Calculated properties

r²SCAN+U+rVV10 predicts that Ag2Cl6Cr in P-1 has an Ag 4d projected DOS at the Fermi level (states/eV per Ag atom) of 0.50, a Cr 3d projected DOS at the Fermi level (states/eV per Cr atom) of 0.028 and a Cl 3p projected DOS at the Fermi level (states/eV per Cl atom) of 0.24.

r²SCAN predicts that Al3Ca2Mg in R-3m has a Ca 3d projected DOS at the Fermi level (states/eV per Ca atom) of 0.47 and an Al 3p projected DOS at the Fermi level (states/eV per Al atom) of 0.47.

r²SCAN predicts that Ag11AlCa in C2/m has a Ca 3d projected DOS at the Fermi level (states/eV per Ca atom) of 0.37, an Ag 4d projected DOS at the Fermi level (states/eV per Ag atom) of 0.041 and an Al 3p projected DOS at the Fermi level (states/eV per Al atom) of 0.63.

r²SCAN gives GaLaPt2Si in P4/nmm a La 5d projected DOS at the Fermi level (states/eV per La atom) of 0.64, a La 4f projected DOS at the Fermi level (states/eV per La atom) of 0.063, a Pt 5d projected DOS at the Fermi level (states/eV per Pt atom) of 0.38, a Ga 4s projected DOS at the Fermi level (states/eV per Ga atom) of 0.040, a Ga 4p projected DOS at the Fermi level (states/eV per Ga atom) of 0.51 and a Si 3p projected DOS at the Fermi level (states/eV per Si atom) of 0.23.

r²SCAN gives B2Ca3Pt7 in R-3m a Ca 3d projected DOS at the Fermi level (states/eV per Ca atom) of 0.12, a Pt 5d projected DOS at the Fermi level (states/eV per Pt atom) of 0.13 and a B 2p projected DOS at the Fermi level (states/eV per B atom) of 0.16.

r²SCAN+rVV10 predicts that CsTe5UZr in Pmma has a U 6d projected DOS at the Fermi level (states/eV per U atom) of 0.11, a U 5f projected DOS at the Fermi level (states/eV per U atom) of 1.15, a Zr 4d projected DOS at the Fermi level (states/eV per Zr atom) of 0.23, a Te 5s projected DOS at the Fermi level (states/eV per Te atom) of 0.007 and a Te 5p projected DOS at the Fermi level (states/eV per Te atom) of 0.20.

r²SCAN+rVV10 gives AsTe in Fm-3m an As 4s projected DOS at the Fermi level (states/eV per As atom) of 0.031, an As 4p projected DOS at the Fermi level (states/eV per As atom) of 0.55, a Te 5s projected DOS at the Fermi level (states/eV per Te atom) of 0.055 and a Te 5p projected DOS at the Fermi level (states/eV per Te atom) of 0.29.

r²SCAN gives B2Ir3Nd in P6/mmm a Nd 5d projected DOS at the Fermi level (states/eV per Nd atom) of 0.47, an Ir 5d projected DOS at the Fermi level (states/eV per Ir atom) of 0.38 and a B 2p projected DOS at the Fermi level (states/eV per B atom) of 0.14.

r²SCAN gives CeN5PPu2 in I4/mcm a Ce 5d projected DOS at the Fermi level (states/eV per Ce atom) of 0.054, a Ce 4f projected DOS at the Fermi level (states/eV per Ce atom) of 2.42, a Pu 6d projected DOS at the Fermi level (states/eV per Pu atom) of 0.037, a Pu 5f projected DOS at the Fermi level (states/eV per Pu atom) of 0.86, a P 3p projected DOS at the Fermi level (states/eV per P atom) of 0.004 and a N 2p projected DOS at the Fermi level (states/eV per N atom) of 0.026.

r²SCAN predicts that Mg4Ag3Al in P4/mmm has an Ag 4d projected DOS at the Fermi level (states/eV per Ag atom) of 0.027 and an Al 3p projected DOS at the Fermi level (states/eV per Al atom) of 0.42.

r²SCAN predicts that ZrNb3Fe8 in R3m has a Zr 4d projected DOS at the Fermi level (states/eV per Zr atom) of 0.62, a Nb 4d projected DOS at the Fermi level (states/eV per Nb atom) of 1.33 and a Fe 3d projected DOS at the Fermi level (states/eV per Fe atom) of 0.55.

r²SCAN predicts that Ge5Mn6SbZr in P-6m2 has a Zr 4d projected DOS at the Fermi level (states/eV per Zr atom) of 0.46, a Mn 3d projected DOS at the Fermi level (states/eV per Mn atom) of 0.49, a Ge 4s projected DOS at the Fermi level (states/eV per Ge atom) of 0.022, a Ge 4p projected DOS at the Fermi level (states/eV per Ge atom) of 0.10, a Sb 5s projected DOS at the Fermi level (states/eV per Sb atom) of 0.010 and a Sb 5p projected DOS at the Fermi level (states/eV per Sb atom) of 0.27.

r²SCAN+U+rVV10 gives Cl6Cs2Cu2Tl in C2/m a Tl 6s projected DOS at the Fermi level (states/eV per Tl atom) of 0.87, a Tl 6p projected DOS at the Fermi level (states/eV per Tl atom) of 0.007, a Cu 3d projected DOS at the Fermi level (states/eV per Cu atom) of 0.24 and a Cl 3p projected DOS at the Fermi level (states/eV per Cl atom) of 0.22.

r²SCAN gives La3Co4Ni2 in C2/m a La 5d projected DOS at the Fermi level (states/eV per La atom) of 0.46, a La 4f projected DOS at the Fermi level (states/eV per La atom) of 0.041, a Co 3d projected DOS at the Fermi level (states/eV per Co atom) of 0.51 and a Ni 3d projected DOS at the Fermi level (states/eV per Ni atom) of 0.40.

r²SCAN predicts that Sc5TeSe5 in C2/m has a Sc 3d projected DOS at the Fermi level (states/eV per Sc atom) of 0.89, a Te 5s projected DOS at the Fermi level (states/eV per Te atom) of 0.004, a Te 5p projected DOS at the Fermi level (states/eV per Te atom) of 0.075 and a Se 4p projected DOS at the Fermi level (states/eV per Se atom) of 0.057.

r²SCAN gives Au2InSn3 in Ibam an Au 5d projected DOS at the Fermi level (states/eV per Au atom) of 0.10, an In 5s projected DOS at the Fermi level (states/eV per In atom) of 0.13, an In 5p projected DOS at the Fermi level (states/eV per In atom) of 0.34, a Sn 5s projected DOS at the Fermi level (states/eV per Sn atom) of 0.12 and a Sn 5p projected DOS at the Fermi level (states/eV per Sn atom) of 0.41.

r²SCAN predicts that Rh5Sn3 in Pbam has a Rh 4d projected DOS at the Fermi level (states/eV per Rh atom) of 0.95, a Sn 5s projected DOS at the Fermi level (states/eV per Sn atom) of 0.061 and a Sn 5p projected DOS at the Fermi level (states/eV per Sn atom) of 0.13.

r²SCAN gives Ba6Ag5Ge in Immm a Ba 5d projected DOS at the Fermi level (states/eV per Ba atom) of 0.99, an Ag 4d projected DOS at the Fermi level (states/eV per Ag atom) of 0.027, a Ge 4s projected DOS at the Fermi level (states/eV per Ge atom) of 0.022 and a Ge 4p projected DOS at the Fermi level (states/eV per Ge atom) of 0.50.

r²SCAN gives AlNiPPd4 in P4/mmm a Ni 3d projected DOS at the Fermi level (states/eV per Ni atom) of 0.23, a Pd 4d projected DOS at the Fermi level (states/eV per Pd atom) of 0.090, an Al 3p projected DOS at the Fermi level (states/eV per Al atom) of 0.090 and a P 3p projected DOS at the Fermi level (states/eV per P atom) of 0.17.

r²SCAN predicts that AgCu3 in I4/mmm has a Cu 3d projected DOS at the Fermi level (states/eV per Cu atom) of 0.091 and an Ag 4d projected DOS at the Fermi level (states/eV per Ag atom) of 0.056.

r²SCAN predicts that As6CrFe2 in P2/m has a Cr 3d projected DOS at the Fermi level (states/eV per Cr atom) of 1.12, a Fe 3d projected DOS at the Fermi level (states/eV per Fe atom) of 0.30, an As 4s projected DOS at the Fermi level (states/eV per As atom) of 0.006 and an As 4p projected DOS at the Fermi level (states/eV per As atom) of 0.11.

r²SCAN predicts that In3Sc5Zr in P6_3/mcm has a Sc 3d projected DOS at the Fermi level (states/eV per Sc atom) of 0.99, a Zr 4d projected DOS at the Fermi level (states/eV per Zr atom) of 0.45, an In 5s projected DOS at the Fermi level (states/eV per In atom) of 0.005 and an In 5p projected DOS at the Fermi level (states/eV per In atom) of 0.14.

r²SCAN gives S3ScY2 in P-3m1 an Y 4d projected DOS at the Fermi level (states/eV per Y atom) of 0.70, a Sc 3d projected DOS at the Fermi level (states/eV per Sc atom) of 1.01 and a S 3p projected DOS at the Fermi level (states/eV per S atom) of 0.072.

r²SCAN+rVV10 predicts that CaLa5Te6 in C2/m has a Ca 3d projected DOS at the Fermi level (states/eV per Ca atom) of 0.23, a La 5d projected DOS at the Fermi level (states/eV per La atom) of 0.90, a La 4f projected DOS at the Fermi level (states/eV per La atom) of 0.20, a Te 5s projected DOS at the Fermi level (states/eV per Te atom) of 0.003 and a Te 5p projected DOS at the Fermi level (states/eV per Te atom) of 0.061.

r²SCAN gives Mg2Pt2RhSc5 in P4/mbm a Sc 3d projected DOS at the Fermi level (states/eV per Sc atom) of 0.83, a Rh 4d projected DOS at the Fermi level (states/eV per Rh atom) of 0.56 and a Pt 5d projected DOS at the Fermi level (states/eV per Pt atom) of 0.091.

r²SCAN gives Cu2SeF in C2/m a Cu 3d projected DOS at the Fermi level (states/eV per Cu atom) of 0.43, a Se 4p projected DOS at the Fermi level (states/eV per Se atom) of 0.60 and a F 2p projected DOS at the Fermi level (states/eV per F atom) of 0.10.

r²SCAN gives Ni2Y2Zn3 in C2/m an Y 4d projected DOS at the Fermi level (states/eV per Y atom) of 0.74, a Ni 3d projected DOS at the Fermi level (states/eV per Ni atom) of 0.36 and a Zn 3d projected DOS at the Fermi level (states/eV per Zn atom) of 0.011.

r²SCAN predicts that Ag2In3Ti3 in Immm has a Ti 3d projected DOS at the Fermi level (states/eV per Ti atom) of 0.88, an Ag 4d projected DOS at the Fermi level (states/eV per Ag atom) of 0.041, an In 5s projected DOS at the Fermi level (states/eV per In atom) of 0.020 and an In 5p projected DOS at the Fermi level (states/eV per In atom) of 0.15.

r²SCAN predicts that Ti5NbCo4 in P4/mmm has a Ti 3d projected DOS at the Fermi level (states/eV per Ti atom) of 0.82, a Nb 4d projected DOS at the Fermi level (states/eV per Nb atom) of 0.62 and a Co 3d projected DOS at the Fermi level (states/eV per Co atom) of 0.21.

r²SCAN+rVV10 gives Cl3La6PtRu2 in C2/m a La 5d projected DOS at the Fermi level (states/eV per La atom) of 0.48, a La 4f projected DOS at the Fermi level (states/eV per La atom) of 0.040, a Ru 4d projected DOS at the Fermi level (states/eV per Ru atom) of 0.083, a Pt 5d projected DOS at the Fermi level (states/eV per Pt atom) of 0.032 and a Cl 3p projected DOS at the Fermi level (states/eV per Cl atom) of 0.029.

r²SCAN predicts that NbNi4P16 in C2/c has a Nb 4d projected DOS at the Fermi level (states/eV per Nb atom) of 0.46, a Ni 3d projected DOS at the Fermi level (states/eV per Ni atom) of 0.49 and a P 3p projected DOS at the Fermi level (states/eV per P atom) of 0.19.

r²SCAN gives GaGe3Sr4 in Pmm2 a Sr 4d projected DOS at the Fermi level (states/eV per Sr atom) of 0.25, a Ga 4s projected DOS at the Fermi level (states/eV per Ga atom) of 0.010, a Ga 4p projected DOS at the Fermi level (states/eV per Ga atom) of 0.47, a Ge 4s projected DOS at the Fermi level (states/eV per Ge atom) of 0.013 and a Ge 4p projected DOS at the Fermi level (states/eV per Ge atom) of 0.14.